compound; space group; theory; r2SCAN resistivity of a square wire of width 8 nm at room temperature, including any spin-orbit correction [μΩ·cm]; τ_Drude (300 K, r2SCAN, SOC-corrected where applicable) [fs]; r2SCAN Ziman electron-phonon resistivity at 77 K, SOC-corrected where applicable [μΩ·cm]; ħω_p (r²SCAN) [eV]; d ln ρe-ph/dT at room temperature (r2SCAN, SOC-corrected where applicable) [% per K]; resistivity anisotropy ρ_max/ρ_min (r2SCAN, with any spin-orbit correction)
YZnGe; P6₃/mmc; r2SCAN meta-GGA; 55.1; 21.7; 5.08; 2.70; 0.358; 2.37